DFT results

DFT (r2SCAN) gives Ca2Pd3PtGa4 (P-4m2, #115) (remark: metallic, and in good metals electrons carry most of the heat) a bulk modulus divided by modulus of rigidity of 4.35, a speed of longitudinal sound waves of 4.05 km s⁻¹, a transverse wave speed c_T of 1.70 km s⁻¹, an average sound speed v_avg of 1.92 km s⁻¹, a Θ_D of 216 K and a κ_L,min of 0.59 W m-1 K-1.
r²SCAN+rVV10 gives ordered Mg0.5Hg0.125Zn0.375Te (P-4, #81) an average volume per atom of 31.5 A^3/atom.
DFT (r2SCAN) predicts that BiScF6 (R-3) has an electron Fröhlich coupling constant of 5.10, an electron polaron binding energy of 320 meV, a polaron effective mass m*_p (electron) of 4.9 m0, a valence-band Fröhlich constant of 5.43, a binding energy of the hole polaron of 343 meV and a m* (hole polaron) of 6.3 m0.
DFT (r2SCAN) gives SrPd4In2Al (R-3m, #166) a modulus of rigidity of 28.3 GPa, a Young's modulus of 75.6 GPa, a Poisson's ratio of 0.34, a ρ of 8.05 g/cm^3, a bulk modulus (K) of 69.6 GPa and a universal anisotropy index (5G_V/G_R + K_V/K_R − 6) of 0.56.
r²SCAN+rVV10 gives BaYTe2 (R3m, #160) a density of states at the Fermi level with spin-orbit coupling of 0.67 per eV per atom.
DFT (r2SCAN) predicts that the K3ZnH5 (101) surface (I4/mcm, #140) (half a plane of H termination above H and K) has a surface formation energy of 0.33 J m⁻².
DFT (r2SCAN) predicts that SrLa2MgCo (P4/mmm, #123) has a mean Bader basin volume V_Bader of Sr of 27.6 Å3, a mean Bader basin volume V_Bader of La of 34.3 Å3, a mean Bader basin volume V_Bader of Mg of 20.6 Å3 and a mean Bader basin volume V_Bader of Co of 39.5 Å3.
DFT (r2SCAN) predicts that SrRuSn4 (I4/mcm, #140) has an elastic stiffness C11 of 123 GPa, an elastic stiffness C12 of 37.1 GPa, an elastic stiffness C13 of 27.0 GPa, an elastic stiffness C33 of 65.7 GPa, an elastic stiffness C44 of 25.7 GPa and an elastic stiffness C66 of 46.4 GPa.
r²SCAN+rVV10 predicts that P42/mnm RuO2(100) on R-3m KTbS2(10-14) (remark: this method failed a lab check: work of separation) has a W_sep of 1.09 J m⁻².
r²SCAN+rVV10 predicts that cubic TaN(100) grown on half-Heusler TaRuSb(100) (remark: this method failed a lab check: work of separation) has a W_sep of 2.49 J m⁻².
r²SCAN+D3(BJ) gives a 2D form of ScTeSe4 (C2/m, #12) (2-layer-thick film) a cleaving energy of 0.37 J m⁻².
DFT (r2SCAN) gives MgAgAu (Cmcm, #63) a Mg-site V_zz of 0.34 ×10²¹ V/m², a (V_xx − V_yy)/V_zz at the Mg site of 0.72, a magnitude of the Mg quadrupole coupling constant of 1.63 MHz, a highest pure quadrupole resonance frequency of magnesium of 0.453 MHz, an Ag-site V_zz of 0.89 ×10²¹ V/m² and a (V_xx − V_yy)/V_zz at the Ag site of 0.69.